Compound	Symmetry	Method	Remark	Result
Ga₂AuAgTe₄	I4̄, tetragonal	r²SCAN+SOC	The undoped crystal's own electrons and holes change the coefficient by 10 μV/K or more up to 10¹⁸ per cm³ at 300 K, up to 10¹⁹ at 600 K and up to 10¹⁹ at 900 K, and the second set's often at heavier doping and lower temperature too. Those values, of which some even have their sign reversed, hang on the gap, and on giving electrons and holes the same relaxation time. r2SCAN usually makes a gap too narrow. HSE06 gives these bands a gap of 0.58 eV	300 K thermoelectric power (TEP) without doping -199 μV K⁻¹; 600 K thermoelectric power (TEP) without doping -119 μV K⁻¹; 900 K thermoelectric power (TEP) without doping -91 μV K⁻¹
Rh₂Ni₆W	C2/m, monoclinic	r2SCAN	-	enthalpy of formation -0.04 eV per atom